Computed values

AgCdGaTe3 (Cm), holes by HSE06 with spin–orbit coupling -> Seebeck coefficient at 300 K (doping 1e+18 per cm³) 380 μV/K, Seebeck coefficient at 300 K (doping 1e+19 per cm³) 205 μV/K, Seebeck coefficient at 300 K (doping 1e+20 per cm³) 93 μV/K, Seebeck coefficient at 300 K (doping 1e+21 per cm³) 25 μV/K
half-Heusler HfIrSb, electrons by HSE06 with spin–orbit coupling -> Seebeck coefficient at 300 K (doping 1e+18 per cm³) -333 μV/K, Seebeck coefficient at 300 K (doping 1e+19 per cm³) -154 μV/K, Seebeck coefficient at 300 K (doping 1e+20 per cm³) -52 μV/K, Seebeck coefficient at 300 K (doping 1e+21 per cm³) -69 μV/K
A15 SbTa₃, electrons by HSE06 with spin–orbit coupling -> Seebeck coefficient at 300 K (doping 1e+18 per cm³) -1 μV/K, Seebeck coefficient at 300 K (doping 1e+19 per cm³) -2 μV/K, Seebeck coefficient at 300 K (doping 1e+20 per cm³) -5 μV/K, Seebeck coefficient at 300 K (doping 1e+21 per cm³) -22 μV/K
BaCaZr2O6 (Imm2), electrons by HSE06 with spin–orbit coupling -> Seebeck coefficient at 300 K (doping 1e+18 per cm³) -507 μV/K, Seebeck coefficient at 300 K (doping 1e+19 per cm³) -313 μV/K, Seebeck coefficient at 300 K (doping 1e+20 per cm³) -151 μV/K, Seebeck coefficient at 300 K (doping 1e+21 per cm³) -73 μV/K
AlCl₄Cs (No. 62), holes by HSE06 with spin–orbit coupling (remark: The holes are so heavy that they may hop rather than move in bands, which the calculation assumes) -> Seebeck coefficient at 300 K (doping 1e+18 per cm³) 711 μV/K, Seebeck coefficient at 300 K (doping 1e+19 per cm³) 512 μV/K, Seebeck coefficient at 300 K (doping 1e+20 per cm³) 314 μV/K, Seebeck coefficient at 300 K (doping 1e+21 per cm³) 118 μV/K
HfMgN₂ (No. 141), holes by HSE06 with spin–orbit coupling -> Seebeck coefficient at 300 K (doping 1e+18 per cm³) 473 μV/K, Seebeck coefficient at 300 K (doping 1e+19 per cm³) 279 μV/K, Seebeck coefficient at 300 K (doping 1e+20 per cm³) 113 μV/K, Seebeck coefficient at 300 K (doping 1e+21 per cm³) 44 μV/K
Ga₂P₄Sr₃ (No. 15), holes by HSE06 with spin–orbit coupling -> Seebeck coefficient at 300 K (doping 1e+18 per cm³) 394 μV/K, Seebeck coefficient at 300 K (doping 1e+19 per cm³) 206 μV/K, Seebeck coefficient at 300 K (doping 1e+20 per cm³) 71 μV/K, Seebeck coefficient at 300 K (doping 1e+21 per cm³) 27 μV/K
Cd₃MgTe₄ (No. 215), holes by HSE06 with spin–orbit coupling -> Seebeck coefficient at 300 K (doping 1e+18 per cm³) 486 μV/K, Seebeck coefficient at 300 K (doping 1e+19 per cm³) 290 μV/K, Seebeck coefficient at 300 K (doping 1e+20 per cm³) 119 μV/K, Seebeck coefficient at 300 K (doping 1e+21 per cm³) 34 μV/K
BiGaSe3 (Ama2), holes by HSE06 with spin–orbit coupling -> Seebeck coefficient at 300 K (doping 1e+18 per cm³) 569 μV/K, Seebeck coefficient at 300 K (doping 1e+19 per cm³) 375 μV/K, Seebeck coefficient at 300 K (doping 1e+20 per cm³) 205 μV/K, Seebeck coefficient at 300 K (doping 1e+21 per cm³) 75 μV/K
SSc₂Si (No. 166), holes by r2SCAN with spin–orbit coupling (remark: The undoped crystal's own electrons and holes change the coefficient by 10 μV/K or more up to 10²¹ per cm³ at 300 K, up to 10²¹ at 600 K and up to 10²¹ at 900 K, and the second set's often at heavier doping and lower temperature too. Those values, of which some even have their sign reversed, hang on the overlap, and on giving electrons and holes the same relaxation time. r2SCAN can close a real gap. HSE06 gives these bands no gap) -> Seebeck coefficient at 300 K (doping 1e+18 per cm³) -5 μV/K, Seebeck coefficient at 300 K (doping 1e+19 per cm³) -5 μV/K, Seebeck coefficient at 300 K (doping 1e+20 per cm³) -5 μV/K, Seebeck coefficient at 300 K (doping 1e+21 per cm³) -4 μV/K
RhSbSe (P213), holes by HSE06 with spin–orbit coupling -> Seebeck coefficient at 300 K (doping 1e+18 per cm³) 523 μV/K, Seebeck coefficient at 300 K (doping 1e+19 per cm³) 328 μV/K, Seebeck coefficient at 300 K (doping 1e+20 per cm³) 160 μV/K, Seebeck coefficient at 300 K (doping 1e+21 per cm³) 54 μV/K
SrTe2 (I4/mcm), holes by r2SCAN with spin–orbit coupling (remark: The undoped crystal's own electrons and holes change the coefficient by 10 μV/K or more up to 10¹⁸ per cm³ at 600 K and up to 10¹⁹ at 900 K, and the second set's often at heavier doping and lower temperature too. Those values, of which some even have their sign reversed, hang on the gap, and on giving electrons and holes the same relaxation time. r2SCAN usually makes a gap too narrow. HSE06 gives these bands a gap of 0.84 eV) -> Seebeck coefficient at 300 K (doping 1e+18 per cm³) 397 μV/K, Seebeck coefficient at 300 K (doping 1e+19 per cm³) 207 μV/K, Seebeck coefficient at 300 K (doping 1e+20 per cm³) 67 μV/K
AlCuTe₂ (No. 6), electrons by HSE06 with spin–orbit coupling -> Seebeck coefficient at 300 K (doping 1e+18 per cm³) -438 μV/K, Seebeck coefficient at 300 K (doping 1e+19 per cm³) -248 μV/K, Seebeck coefficient at 300 K (doping 1e+20 per cm³) -97 μV/K, Seebeck coefficient at 300 K (doping 1e+21 per cm³) -36 μV/K
AsO₅P (No. 15), holes by HSE06 with spin–orbit coupling -> Seebeck coefficient at 300 K (doping 1e+18 per cm³) 682 μV/K, Seebeck coefficient at 300 K (doping 1e+19 per cm³) 485 μV/K, Seebeck coefficient at 300 K (doping 1e+20 per cm³) 294 μV/K, Seebeck coefficient at 300 K (doping 1e+21 per cm³) 146 μV/K
Be₈Na₆O₁₁ (No. 2), holes by HSE06 with spin–orbit coupling -> Seebeck coefficient at 300 K (doping 1e+18 per cm³) 729 μV/K, Seebeck coefficient at 300 K (doping 1e+19 per cm³) 531 μV/K, Seebeck coefficient at 300 K (doping 1e+20 per cm³) 333 μV/K, Seebeck coefficient at 300 K (doping 1e+21 per cm³) 144 μV/K
AsCaO₅Sc (No. 15), electrons by HSE06 with spin–orbit coupling -> Seebeck coefficient at 300 K (doping 1e+18 per cm³) -401 μV/K, Seebeck coefficient at 300 K (doping 1e+19 per cm³) -211 μV/K, Seebeck coefficient at 300 K (doping 1e+20 per cm³) -68 μV/K
NaScSi2O6 (C2/c), holes by HSE06 with spin–orbit coupling -> Seebeck coefficient at 300 K (doping 1e+18 per cm³) 594 μV/K, Seebeck coefficient at 300 K (doping 1e+19 per cm³) 397 μV/K, Seebeck coefficient at 300 K (doping 1e+20 per cm³) 211 μV/K, Seebeck coefficient at 300 K (doping 1e+21 per cm³) 86 μV/K
Ag₂Se₂SnTe (No. 36), electrons by HSE06 with spin–orbit coupling -> Seebeck coefficient at 300 K (doping 1e+18 per cm³) -192 μV/K, Seebeck coefficient at 300 K (doping 1e+19 per cm³) -65 μV/K, Seebeck coefficient at 300 K (doping 1e+20 per cm³) -21 μV/K
orthorhombic S₂Si, holes by r2SCAN with spin–orbit coupling -> Seebeck coefficient at 300 K (doping 1e+18 per cm³) 640 μV/K, Seebeck coefficient at 300 K (doping 1e+19 per cm³) 443 μV/K, Seebeck coefficient at 300 K (doping 1e+20 per cm³) 249 μV/K, Seebeck coefficient at 300 K (doping 1e+21 per cm³) 78 μV/K
MgNi₂Sb₂Ti (No. 122), electrons by r2SCAN with spin–orbit coupling (remark: The undoped crystal's own electrons and holes change the coefficient by 10 μV/K or more up to 10¹⁹ per cm³ at 600 K and up to 10²⁰ at 900 K, and the second set's often at heavier doping and lower temperature too. Those values, of which some even have their sign reversed, hang on the gap, and on giving electrons and holes the same relaxation time. HSE06 gives these bands a gap of 0.54 eV) -> Seebeck coefficient at 300 K (doping 1e+18 per cm³) -589 μV/K, Seebeck coefficient at 300 K (doping 1e+19 per cm³) -392 μV/K, Seebeck coefficient at 300 K (doping 1e+20 per cm³) -203 μV/K, Seebeck coefficient at 300 K (doping 1e+21 per cm³) -70 μV/K
BeCsO₄P (No. 62), electrons by HSE06 with spin–orbit coupling -> Seebeck coefficient at 300 K (doping 1e+18 per cm³) -390 μV/K, Seebeck coefficient at 300 K (doping 1e+19 per cm³) -201 μV/K, Seebeck coefficient at 300 K (doping 1e+20 per cm³) -66 μV/K
LiSiBO4 (I-4), electrons by r2SCAN with spin–orbit coupling -> Seebeck coefficient at 300 K (doping 1e+18 per cm³) -421 μV/K, Seebeck coefficient at 300 K (doping 1e+19 per cm³) -229 μV/K, Seebeck coefficient at 300 K (doping 1e+20 per cm³) -77 μV/K
tetragonal LaOF (P4/nmm), holes by r2SCAN with spin–orbit coupling -> Seebeck coefficient at 300 K (doping 1e+18 per cm³) 764 μV/K, Seebeck coefficient at 300 K (doping 1e+19 per cm³) 566 μV/K, Seebeck coefficient at 300 K (doping 1e+20 per cm³) 368 μV/K, Seebeck coefficient at 300 K (doping 1e+21 per cm³) 180 μV/K
InNaSe₂ (No. 166), electrons by HSE06 with spin–orbit coupling -> Seebeck coefficient at 300 K (doping 1e+18 per cm³) -459 μV/K, Seebeck coefficient at 300 K (doping 1e+19 per cm³) -265 μV/K, Seebeck coefficient at 300 K (doping 1e+20 per cm³) -102 μV/K, Seebeck coefficient at 300 K (doping 1e+21 per cm³) -26 μV/K